Simulation summary

r2SCAN+rVV10 gives Ca3H4(CN2) (R-3m) a conventional cell volume (hexagonal axes, Z = 3) of 407.1 Å³.